Calculated properties

| compound | space group | system | experiment | method | remark | result |
|---|---|---|---|---|---|---|
| CaNi2Ge | P63/mmc | - | - | DFT (r2SCAN) | - | net spin moment 0.00 μ_B/atom |
| YbAgAs | P-62m | - | - | PBEsol, Reuss's bound at 300 K | - | Reuss-averaged bulk modulus at 300 K (PBEsol) 72 GPa |
| NaInBr4 | P3m1 | - | - | PBE+D3(BJ) | - | Voigt–Reuss–Hill shear modulus 8.07 GPa; isotropic Young's modulus in the Voigt–Reuss–Hill (VRH) scheme 21.99 GPa; single-crystal elastic constant C11 36.97 GPa; single-crystal elastic constant C12 18.40 GPa; single-crystal elastic constant C13 22.36 GPa; single-crystal elastic constant C33 40.45 GPa |
| NaAu2 | Fd-3m | - | - | revPBE+D3(BJ) | - | softest optical mode frequency at q = 0 (negative if unstable) 50.66 1/cm |
| YLuNi2Sb2 | P-4m2 | - | - | DFT-LDA | - | calculated band gap 0.26 eV |
| antifluorite Li2Se | - | +2% biaxial strain in the (111) plane | unstrained Li2Se (Fm-3m): density = 2.91 g/cm³; unstrained Li2Se (anti-fluorite, Fm-3m): a = 6.001 Å (298 K) | DFT (PBEsol) | - | unit-cell parameter a 6.009 Å; ρ 2.844 g/cc; mean nearest-neighbour distance 2.567 Å; minimum first-shell distance around Li 2.567 Å; longest Li–X distance (X = first-shell neighbor) 2.614 Å; strain perpendicular to the (111) plane -0.882 % |
| HfTa4C5 | I4/mmm | - | - | DFT (r2SCAN) | - | net spin moment 0.00 μ_B/atom |
| SrRu3Ga2 | P6/mmm | - | - | DFT (r2SCAN) | - | ρ 8.25 g/cc; E_compound − E_competing phases 130 meV/atom; cohesive energy of the solid 4.57 eV atom⁻¹; N(EF) 0.59 per eV per atom |
| ScInGaN3 | P3m1 | - | - | HSE03 | - | calculated direct gap Eg,dir 1.723 eV |
| BiTaO4 | C2/c | - | - | r²SCAN+D3 | - | heat of formation -2.44 eV atom⁻¹ |
| rock-salt KI | - | at 2 GPa | KI (Fm-3m) at ambient pressure: linear thermal expansion coefficient = 41 10⁻⁶/K (273 K); KI (NaCl structure, Fm-3m) at ambient pressure: Grüneisen parameter = 1.47 (high-temperature limit) | DFT (PBEsol) | doubtful: the k-mesh, or the interpolation on it, may be too coarse | direction-averaged CLTE at 300 K 23.15 ppm/°C; thermodynamic Grüneisen parameter γth at 300 K 1.406 |
| Ga2AsI | Cm | 2D slab, 2 layers | - | r²SCAN+D3(BJ) | - | cleaving energy 0.27 J/m² |